{"formula": "Mg5InSn4", "sg": "P4/mmm", "xc": "r²SCAN", "average QTAIM charge of Mg [e]": 1.47, "average QTAIM charge of In [e]": -1.36, "average QTAIM charge of Sn [e]": -1.50}
{"formula": "hexagonal Zn2Ir3Sr", "sg": "P6/mmm, no. 191", "xc": "r²SCAN", "average QTAIM charge of Sr [e]": 1.43, "average QTAIM charge of Ir [e]": -0.73, "average QTAIM charge of Zn [e]": 0.38}
{"formula": "trigonal Ca2RaAs2", "sg": "P-3m1, no. 164", "xc": "r2SCAN+rVV10", "average QTAIM charge of Ra [e]": 1.36, "average QTAIM charge of Ca [e]": 1.39, "average QTAIM charge of As [e]": -2.07}
{"formula": "orthorhombic Zn3Ba2Ge5", "sg": "Ibam, no. 72", "xc": "r²SCAN", "average QTAIM charge of Ba [e]": 1.26, "average QTAIM charge of Zn [e]": 0.07, "average QTAIM charge of Ge [e]": -0.55}
{"formula": "rhombohedral RuCs2Te3O12", "sg": "R-3m, no. 166", "xc": "r²SCAN", "average QTAIM charge of Cs [e]": 0.91, "average QTAIM charge of Ru [e]": 2.01, "average QTAIM charge of Te [e]": 3.44, "average QTAIM charge of O [e]": -1.18}
{"formula": "monoclinic Co2K2Cl7", "sg": "P21, no. 4", "xc": "r2SCAN+U+rVV10", "average QTAIM charge of K [e]": 0.87, "average QTAIM charge of Co [e]": 1.28, "average QTAIM charge of Cl [e]": -0.61}
{"formula": "orthorhombic IrRh5Mo2", "sg": "Amm2, no. 38", "xc": "r²SCAN", "average QTAIM charge of Mo [e]": 1.06, "average QTAIM charge of Rh [e]": -0.31, "average QTAIM charge of Ir [e]": -0.59}
{"formula": "monoclinic HgBiN", "sg": "C2/m, no. 12", "xc": "r2SCAN+rVV10", "average QTAIM charge of Bi [e]": 0.15, "average QTAIM charge of Hg [e]": -0.11, "average QTAIM charge of N [e]": -0.05}
{"formula": "rhombohedral NiSiF6·6H2O", "sg": "R-3, no. 148", "xc": "r2SCAN+U+rVV10", "average QTAIM charge of Ni [e]": 1.43, "average QTAIM charge of H [e]": 0.64, "average QTAIM charge of Si [e]": 3.41, "average QTAIM charge of O [e]": -1.22, "average QTAIM charge of F [e]": -0.86}
{"formula": "orthorhombic Ir5V4Ti", "sg": "Pmma, no. 51", "xc": "r²SCAN", "average QTAIM charge of Ti [e]": 1.44, "average QTAIM charge of V [e]": 1.21, "average QTAIM charge of Ir [e]": -1.25}
{"formula": "tetragonal ZnIr3Mg4", "sg": "I4/mmm, no. 139", "xc": "r²SCAN", "average QTAIM charge of Mg [e]": 1.61, "average QTAIM charge of Ir [e]": -1.98, "average QTAIM charge of Zn [e]": -0.49}
{"formula": "CsFe3(SeO3)2F6", "sg": "P-3m1", "xc": "r2SCAN+U", "average QTAIM charge of Cs [e]": 0.92, "average QTAIM charge of Fe [e]": 2.09, "average QTAIM charge of Se [e]": 2.11, "average QTAIM charge of O [e]": -1.14, "average QTAIM charge of F [e]": -0.76}
{"formula": "tetragonal Bi4CrTi10Sb", "sg": "I422, no. 97", "xc": "r²SCAN", "average QTAIM charge of Ti [e]": 0.91, "average QTAIM charge of Cr [e]": -1.00, "average QTAIM charge of Bi [e]": -1.57, "average QTAIM charge of Sb [e]": -1.80}
{"formula": "orthorhombic Pb5Sc6", "sg": "Ibam, no. 72", "xc": "r²SCAN", "average QTAIM charge of Sc [e]": 1.44, "average QTAIM charge of Pb [e]": -1.72}
{"formula": "monoclinic Pd2RhFe2", "sg": "C2/m, no. 12", "xc": "r²SCAN", "average QTAIM charge of Fe [e]": 0.66, "average QTAIM charge of Rh [e]": -0.41, "average QTAIM charge of Pd [e]": -0.46}
{"formula": "Cu5Mn2O2(PO4)4", "sg": "C2", "xc": "r2SCAN+U", "average QTAIM charge of Cu [e]": 1.30, "average QTAIM charge of Mn [e]": 1.92, "average QTAIM charge of P [e]": 3.89, "average QTAIM charge of O [e]": -1.44}
{"formula": "monoclinic AgCu3", "sg": "P21/m, no. 11", "xc": "r²SCAN", "average QTAIM charge of Cu [e]": 0.03, "average QTAIM charge of Ag [e]": -0.10}
{"formula": "monoclinic MoErO4F", "sg": "P21/c, no. 14", "xc": "r²SCAN", "average QTAIM charge of Er [e]": 2.33, "average QTAIM charge of Mo [e]": 2.78, "average QTAIM charge of O [e]": -1.08, "average QTAIM charge of F [e]": -0.80}
{"formula": "Ba3Te2S", "sg": "P-3m1", "xc": "r2SCAN+rVV10", "average QTAIM charge of Ba [e]": 1.43, "average QTAIM charge of Te [e]": -1.40, "average QTAIM charge of S [e]": -1.48}
{"formula": "rhombohedral Sc8PTe3Se3", "sg": "R-3m, no. 166", "xc": "r²SCAN", "average QTAIM charge of Sc [e]": 1.48, "average QTAIM charge of P [e]": -2.20, "average QTAIM charge of Te [e]": -1.48, "average QTAIM charge of Se [e]": -1.74}
{"formula": "orthorhombic RhNb4", "sg": "Fmmm, no. 69", "xc": "r²SCAN", "average QTAIM charge of Nb [e]": 0.23, "average QTAIM charge of Rh [e]": -0.90}
{"formula": "tetragonal Bi2Y2Cs2S", "sg": "I4/mmm, no. 139", "xc": "r2SCAN+rVV10", "average QTAIM charge of Cs [e]": 0.70, "average QTAIM charge of Y [e]": 1.74, "average QTAIM charge of Bi [e]": -1.67, "average QTAIM charge of S [e]": -1.53}
{"formula": "orthorhombic Ru2TaP", "sg": "Cmcm, no. 63", "xc": "r²SCAN", "average QTAIM charge of Ta [e]": 1.46, "average QTAIM charge of Ru [e]": -0.41, "average QTAIM charge of P [e]": -0.63}
{"formula": "monoclinic HfUSe4", "sg": "C2/m, no. 12", "xc": "r2SCAN+rVV10", "average QTAIM charge of U [e]": 1.94, "average QTAIM charge of Hf [e]": 2.08, "average QTAIM charge of Se [e]": -1.00}
{"formula": "RbAc5Se8", "sg": "I-4", "xc": "r2SCAN+rVV10", "average QTAIM charge of Rb [e]": 0.75, "average QTAIM charge of Ac [e]": 1.99, "average QTAIM charge of Se [e]": -1.34}
{"formula": "monoclinic Ni2PbTl2O6", "sg": "C2/m, no. 12", "xc": "r2SCAN+U", "average QTAIM charge of Tl [e]": 1.07, "average QTAIM charge of Pb [e]": 2.01, "average QTAIM charge of Ni [e]": 1.31, "average QTAIM charge of O [e]": -1.13}
{"formula": "Ti4SnTe8", "sg": "F-43m", "xc": "r2SCAN+rVV10", "average QTAIM charge of Ti [e]": 1.43, "average QTAIM charge of Sn [e]": 0.73, "average QTAIM charge of Te [e]": -0.80}
{"formula": "monoclinic IrSc2Si2", "sg": "C2/m, no. 12", "xc": "r²SCAN", "average QTAIM charge of Sc [e]": 1.55, "average QTAIM charge of Ir [e]": -2.09, "average QTAIM charge of Si [e]": -0.51}
{"formula": "orthorhombic SnZnAg2Sr", "sg": "Imm2, no. 44", "xc": "r²SCAN", "average QTAIM charge of Sr [e]": 1.43, "average QTAIM charge of Ag [e]": -0.48, "average QTAIM charge of Zn [e]": -0.18, "average QTAIM charge of Sn [e]": -0.28}
{"formula": "Pb2AuBr6", "sg": "P21/c", "xc": "r2SCAN+rVV10", "average QTAIM charge of Pb [e]": 1.23, "average QTAIM charge of Au [e]": 0.46, "average QTAIM charge of Br [e]": -0.49}
{"formula": "orthorhombic Pd4ScLa", "sg": "Cmcm, no. 63", "xc": "r²SCAN", "average QTAIM charge of La [e]": 1.34, "average QTAIM charge of Sc [e]": 1.65, "average QTAIM charge of Pd [e]": -0.75}
{"formula": "NaFeF6", "sg": "P42nm", "xc": "r2SCAN+U", "average QTAIM charge of Na [e]": 0.92, "average QTAIM charge of Fe [e]": 2.32, "average QTAIM charge of F [e]": -0.54}